Calculated properties

Task: estimate the r²SCAN result for MoRhSi (molybdenum rhodium silicide) (space group Pnma, #62).
Answer: ħω_p 1.57 eV, Fermi-surface rms average of v<sub>F</sub> 2.33 ×10⁵ m/s, bulk resistivity × electron mean free path 49.2 ×10⁻¹⁶ Ω m², smallest principal plasma frequency 1.33 eV, plasma frequency along the direction where it is highest 1.94 eV and figure of merit ρλ along the optimal transport axis 34.7 ×10⁻¹⁶ Ω m²

Q: What does r2SCAN with HSE06 band edges give for a N-on-O substitution in Pb<sub>2</sub>(BO<sub>3</sub>)Br (space group P321, #150)?
A: The no. of unpaired e⁻ (charge +1) is 0.00, the no. of unpaired e⁻ (charge 0) is 1 and the no. of unpaired e⁻ (charge -1) is 0.00.

Task: estimate the r²SCAN result for intermetallic BaAuZn<sub>11</sub> (space group C2/m, #12).
Answer: g(E<sub>F</sub>) 0.32 per eV per atom

Q: What does r2SCAN with HSE06 band edges give for a Zn antisite on the vanadium site in brannerite-type ZnV<sub>2</sub>O<sub>6</sub> (space group C2/m, #12) (remark: further charges may be stable)?
A: The charge-state transition level (0/3-) referenced to the VBM is 2.09 eV and the charge-state transition level (0/3-) under the CBM is 1.73 eV.